Computed values

| Formula | Space group | System | Method | Result |
|---|---|---|---|---|
| Y-Co-Ni compound YCoNi | Imma, No. 74 | - | r²SCAN, harmonic | upper edge divided by lower edge of the lowest-frequency gap in the r2SCAN phonon spectrum (set to 1 without a gap) 1; zero-point energy (r2SCAN) 29.4 meV/atom; phonon entropy at 298 K calculated with r2SCAN 101.7 J/(mol K) |
| iron aluminum silicide (FeAlSi) | Fdd2, No. 43 | - | r²SCAN, harmonic | upper edge divided by lower edge of the lowest-frequency gap in the r2SCAN phonon spectrum (set to 1 without a gap) 1; zero-point energy (r2SCAN) 52.2 meV/atom; phonon entropy at 298 K calculated with r2SCAN 63.9 J/(mol K) |
| Ba2Y2Sc6In4O3 | I4/mmm | - | r²SCAN+rVV10, harmonic | upper edge divided by lower edge of the lowest-frequency gap in the r2SCAN phonon spectrum (set to 1 without a gap) 1.03; zero-point energy (r2SCAN) 33.7 meV/atom; phonon entropy at 298 K calculated with r2SCAN 561 J/(mol K) |
| sodium triniobate (NaNb3O8) | Ibam, No. 72 | - | r²SCAN, harmonic | upper edge divided by lower edge of the lowest-frequency gap in the r2SCAN phonon spectrum (set to 1 without a gap) 1; zero-point energy (r2SCAN) 69.8 meV/atom; phonon entropy at 298 K calculated with r2SCAN 223 J/(mol K) |
| copper palladium telluride (CuPdTe2) | P-3m1, No. 164 | - | r²SCAN, harmonic | upper edge divided by lower edge of the lowest-frequency gap in the r2SCAN phonon spectrum (set to 1 without a gap) 1; zero-point energy (r2SCAN) 18.4 meV/atom; phonon entropy at 298 K calculated with r2SCAN 182.4 J/(mol K) |
| CaGeTe2 | Pm, No. 6 | - | r²SCAN+rVV10, harmonic | upper edge divided by lower edge of the lowest-frequency gap in the r2SCAN phonon spectrum (set to 1 without a gap) 1; zero-point energy (r2SCAN) 21.6 meV/atom; phonon entropy at 298 K calculated with r2SCAN 172.0 J/(mol K) |
| strontium magnesium ruthenium silicide (Sr2MgRuSi2) | P4/nmm, No. 129 | - | r²SCAN, harmonic | upper edge divided by lower edge of the lowest-frequency gap in the r2SCAN phonon spectrum (set to 1 without a gap) 1; zero-point energy (r2SCAN) 35.6 meV/atom; phonon entropy at 298 K calculated with r2SCAN 186.0 J/(mol K) |
| SiB2CS2 | R3m, No. 160 | - | r²SCAN+rVV10, harmonic | upper edge divided by lower edge of the lowest-frequency gap in the r2SCAN phonon spectrum (set to 1 without a gap) 1.04; zero-point energy (r2SCAN) 99.1 meV/atom; phonon entropy at 298 K calculated with r2SCAN 64.8 J/(mol K) |
| La-Ir-Ag compound La8Ir5Ag | I-4, No. 82 | - | r²SCAN, harmonic | upper edge divided by lower edge of the lowest-frequency gap in the r2SCAN phonon spectrum (set to 1 without a gap) 1; zero-point energy (r2SCAN) 15.1 meV/atom; phonon entropy at 298 K calculated with r2SCAN 713 J/(mol K) |
| MnFeGa | P63/mmc | - | r²SCAN, harmonic | upper edge divided by lower edge of the lowest-frequency gap in the r2SCAN phonon spectrum (set to 1 without a gap) 1; zero-point energy (r2SCAN) 34.7 meV/atom; phonon entropy at 298 K calculated with r2SCAN 90.0 J/(mol K) |
| CsVF3 | Pm-3m | - | harmonic phonons (r²SCAN, with PBEsol+U's Born charges) | upper edge divided by lower edge of the lowest-frequency gap in the r2SCAN phonon spectrum (set to 1 without a gap) 1.1; zero-point energy (r2SCAN) 41.0 meV/atom; phonon entropy at 298 K calculated with r2SCAN 140.0 J/(mol K); C_V(298 K) from r2SCAN harmonic phonons 112.0 J/(mol K); r2SCAN ω_tilt of the octahedra (imaginary shown as negative) 165 cm^-1 |
| Li2SiSe3 | Cmc2_1, No. 36 | - | r²SCAN+D4, harmonic | upper edge divided by lower edge of the lowest-frequency gap in the r2SCAN phonon spectrum (set to 1 without a gap) 1.14; zero-point energy (r2SCAN) 43.1 meV/atom; phonon entropy at 298 K calculated with r2SCAN 180.0 J/(mol K) |
| CsPaO3 | Pm-3m | - | r²SCAN, harmonic | upper edge divided by lower edge of the lowest-frequency gap in the r2SCAN phonon spectrum (set to 1 without a gap) 1.74; zero-point energy (r2SCAN) 43.2 meV/atom; phonon entropy at 298 K calculated with r2SCAN 140.5 J/(mol K) |
| strontium iridium germanide (SrIr3Ge2) | P6/mmm, No. 191 | - | r²SCAN, harmonic | upper edge divided by lower edge of the lowest-frequency gap in the r2SCAN phonon spectrum (set to 1 without a gap) 1.19; zero-point energy (r2SCAN) 26.0 meV/atom; phonon entropy at 298 K calculated with r2SCAN 229.8 J/(mol K) |
| Ti-Ga compound TiGa3 | Pm-3m, No. 221 | - | r²SCAN, harmonic | upper edge divided by lower edge of the lowest-frequency gap in the r2SCAN phonon spectrum (set to 1 without a gap) 1; zero-point energy (r2SCAN) 28.0 meV/atom; phonon entropy at 298 K calculated with r2SCAN 140.0 J/(mol K) |
| indium bismuth phosphide (In4BiP3) | Amm2, No. 38 | - | r²SCAN+rVV10, harmonic | upper edge divided by lower edge of the lowest-frequency gap in the r2SCAN phonon spectrum (set to 1 without a gap) 1.52; zero-point energy (r2SCAN) 31.8 meV/atom; phonon entropy at 298 K calculated with r2SCAN 296.8 J/(mol K) |
| Fe6WO12 | R-3 | - | harmonic phonons (r²SCAN, with PBEsol+U's Born charges) | upper edge divided by lower edge of the lowest-frequency gap in the r2SCAN phonon spectrum (set to 1 without a gap) 1.17; zero-point energy (r2SCAN) 65.8 meV/atom; phonon entropy at 298 K calculated with r2SCAN 353 J/(mol K); C_V(298 K) from r2SCAN harmonic phonons 367 J/(mol K); volumetric heat capacity at 298 K in the harmonic approximation (r2SCAN) 3.13 MJ/(m³·K) |
| barium metaniobate (BaNb2O6) | R3m, No. 160 | - | r²SCAN, harmonic | upper edge divided by lower edge of the lowest-frequency gap in the r2SCAN phonon spectrum (set to 1 without a gap) 1.06; zero-point energy (r2SCAN) 63.2 meV/atom; phonon entropy at 298 K calculated with r2SCAN 184.5 J/(mol K) |
| HoVO4 | I41/amd | - | r²SCAN, harmonic | upper edge divided by lower edge of the lowest-frequency gap in the r2SCAN phonon spectrum (set to 1 without a gap) 1.51; zero-point energy (r2SCAN) 71.9 meV/atom; phonon entropy at 298 K calculated with r2SCAN 120.6 J/(mol K) |
| barium bismuth oxide (BaBi2O6) | P-31m, No. 162 | - | r²SCAN, harmonic | upper edge divided by lower edge of the lowest-frequency gap in the r2SCAN phonon spectrum (set to 1 without a gap) 1.29; zero-point energy (r2SCAN) 56.6 meV/atom; phonon entropy at 298 K calculated with r2SCAN 225.0 J/(mol K) |
| Be2B2O5 | Pna2_1, No. 33 | - | r²SCAN, harmonic | upper edge divided by lower edge of the lowest-frequency gap in the r2SCAN phonon spectrum (set to 1 without a gap) 1; zero-point energy (r2SCAN) 127.5 meV/atom; phonon entropy at 298 K calculated with r2SCAN 59.4 J/(mol K) |
| barium magnesium oxide (BaMgO2) | P3_121, No. 152 | - | r²SCAN, harmonic | upper edge divided by lower edge of the lowest-frequency gap in the r2SCAN phonon spectrum (set to 1 without a gap) 1.28; zero-point energy (r2SCAN) 54.9 meV/atom; phonon entropy at 298 K calculated with r2SCAN 97.6 J/(mol K) |
| In2GeTe | I-42d, No. 122 | - | r²SCAN+rVV10, harmonic | upper edge divided by lower edge of the lowest-frequency gap in the r2SCAN phonon spectrum (set to 1 without a gap) 1.19; zero-point energy (r2SCAN) 22.9 meV/atom; phonon entropy at 298 K calculated with r2SCAN 172.8 J/(mol K) |
| potassium aluminum telluride (KAlTe2) | I4/mcm, No. 140 | - | r²SCAN, harmonic | upper edge divided by lower edge of the lowest-frequency gap in the r2SCAN phonon spectrum (set to 1 without a gap) 1.73; zero-point energy (r2SCAN) 25.8 meV/atom; phonon entropy at 298 K calculated with r2SCAN 164.8 J/(mol K) |
| RbZr2SeS3 | Cmcm, No. 63 | - | r²SCAN+rVV10, harmonic | upper edge divided by lower edge of the lowest-frequency gap in the r2SCAN phonon spectrum (set to 1 without a gap) 1.15; zero-point energy (r2SCAN) 32.4 meV/atom; phonon entropy at 298 K calculated with r2SCAN 242.2 J/(mol K) |
| Mg4Be16Se17S3 | P-4m2, No. 115 | element: Mg | r²SCAN+rVV10, harmonic | upper edge divided by lower edge of the lowest-frequency gap in the r2SCAN phonon spectrum (set to 1 without a gap) 1; zero-point energy (r2SCAN) 57.1 meV/atom; phonon entropy at 298 K calculated with r2SCAN 912 J/(mol K); average vibrational frequency of Mg (r2SCAN) 277 cm^-1; average Mg force constant (r2SCAN+vdW) 129 N/m |
| Li3VS4 | P-43m | - | r²SCAN, harmonic | upper edge divided by lower edge of the lowest-frequency gap in the r2SCAN phonon spectrum (set to 1 without a gap) 1.8; zero-point energy (r2SCAN) 49.9 meV/atom; phonon entropy at 298 K calculated with r2SCAN 211.2 J/(mol K) |
| BaPbSi2O6 | Cmcm, No. 63 | - | r²SCAN, harmonic | upper edge divided by lower edge of the lowest-frequency gap in the r2SCAN phonon spectrum (set to 1 without a gap) 1.06; zero-point energy (r2SCAN) 77.7 meV/atom; phonon entropy at 298 K calculated with r2SCAN 222 J/(mol K) |
| Ti4CO5 | C2, No. 5 | - | r²SCAN, harmonic | upper edge divided by lower edge of the lowest-frequency gap in the r2SCAN phonon spectrum (set to 1 without a gap) 1.18; zero-point energy (r2SCAN) 69.7 meV/atom; phonon entropy at 298 K calculated with r2SCAN 162 J/(mol K); volumetric heat capacity at 298 K in the harmonic approximation (r2SCAN) 2.973 MJ/(m³·K) |
| scandium monogermanide (ScGe) | Cmcm, No. 63 | - | r²SCAN, harmonic | upper edge divided by lower edge of the lowest-frequency gap in the r2SCAN phonon spectrum (set to 1 without a gap) 1; zero-point energy (r2SCAN) 34.7 meV/atom; phonon entropy at 298 K calculated with r2SCAN 59.8 J/(mol K) |
| Hf3GeO8 | I-42m, No. 121 | - | r²SCAN, harmonic | upper edge divided by lower edge of the lowest-frequency gap in the r2SCAN phonon spectrum (set to 1 without a gap) 1.01; zero-point energy (r2SCAN) 71.9 meV/atom; phonon entropy at 298 K calculated with r2SCAN 223 J/(mol K) |
| LuCdAsSe | P3m1, No. 156 | - | r²SCAN+rVV10, harmonic | upper edge divided by lower edge of the lowest-frequency gap in the r2SCAN phonon spectrum (set to 1 without a gap) 1; zero-point energy (r2SCAN) 23.2 meV/atom; phonon entropy at 298 K calculated with r2SCAN 164.4 J/(mol K) |